First-principles data

1. orthorhombic Pd3Bi [Pmmn, orthorhombic]: r2SCAN palladium 4d density of states at the Fermi energy per eV per palladium atom 0.35, bismuth 6s density of states at the Fermi energy per eV per bismuth atom 0.15, bismuth 6p density of states at the Fermi energy per eV per bismuth atom 0.46
2. orthorhombic Ti8CrGe2 [Immm, orthorhombic]: r2SCAN titanium 3d density of states at the Fermi energy per eV per titanium atom 0.66, chromium 3d density of states at the Fermi energy per eV per chromium atom 0.32, germanium 4s density of states at the Fermi energy per eV per germanium atom 0.007, germanium 4p density of states at the Fermi energy per eV per germanium atom 0.097
3. monoclinic Sc4Mg5Ni2 [P2/m, monoclinic]: r2SCAN scandium 3d density of states at the Fermi energy per eV per scandium atom 1.03, nickel 3d density of states at the Fermi energy per eV per nickel atom 0.22
4. tetragonal V3Ge [P4/mmm, tetragonal]: r2SCAN vanadium 3d density of states at the Fermi energy per eV per vanadium atom 1.06, germanium 4s density of states at the Fermi energy per eV per germanium atom 0.008, germanium 4p density of states at the Fermi energy per eV per germanium atom 0.13
5. rhombohedral Y8SnAs3Te4 [R-3m, rhombohedral]: r²SCAN+rVV10 yttrium 4d density of states at the Fermi energy per eV per yttrium atom 0.60, tin 5s density of states at the Fermi energy per eV per tin atom 0.003, tin 5p density of states at the Fermi energy per eV per tin atom 0.13, arsenic 4s density of states at the Fermi energy per eV per arsenic atom 0.004, arsenic 4p density of states at the Fermi energy per eV per arsenic atom 0.065, tellurium 5s density of states at the Fermi energy per eV per tellurium atom 0.004
6. orthorhombic Ca2Pd2Pt [Immm, orthorhombic]: r2SCAN calcium 3d density of states at the Fermi energy per eV per calcium atom 0.12, palladium 4d density of states at the Fermi energy per eV per palladium atom 0.18, platinum 5d density of states at the Fermi energy per eV per platinum atom 0.26
7. LiScMgPt [F-43m]: r2SCAN scandium 3d density of states at the Fermi energy per eV per scandium atom 1.74, platinum 5d density of states at the Fermi energy per eV per platinum atom 0.19
8. hexagonal Mg4RuIrSn2 [P-6m2, hexagonal]: r2SCAN ruthenium 4d density of states at the Fermi energy per eV per ruthenium atom 1.21, iridium 5d density of states at the Fermi energy per eV per iridium atom 0.65, tin 5s density of states at the Fermi energy per eV per tin atom 0.048, tin 5p density of states at the Fermi energy per eV per tin atom 0.73
9. tetragonal La2NiGa7 [P4mm, tetragonal]: r2SCAN lanthanum 5d density of states at the Fermi energy per eV per lanthanum atom 0.25, lanthanum 4f density of states at the Fermi energy per eV per lanthanum atom 0.075, nickel 3d density of states at the Fermi energy per eV per nickel atom 0.22, gallium 4s density of states at the Fermi energy per eV per gallium atom 0.035, gallium 4p density of states at the Fermi energy per eV per gallium atom 0.14
10. triclinic MgPd8Te2 [P-1, triclinic]: r2SCAN palladium 4d density of states at the Fermi energy per eV per palladium atom 0.29, tellurium 5s density of states at the Fermi energy per eV per tellurium atom 0.079, tellurium 5p density of states at the Fermi energy per eV per tellurium atom 0.43
11. AlW4S8 [F-43m]: r2SCAN aluminum 3p density of states at the Fermi energy per eV per aluminum atom 0.041, tungsten 5d density of states at the Fermi energy per eV per tungsten atom 1.56, sulfur 3p density of states at the Fermi energy per eV per sulfur atom 0.15
12. YRhCu2 [I4/mmm]: r2SCAN yttrium 4d density of states at the Fermi energy per eV per yttrium atom 0.32, rhodium 4d density of states at the Fermi energy per eV per rhodium atom 0.21, copper 3d density of states at the Fermi energy per eV per copper atom 0.036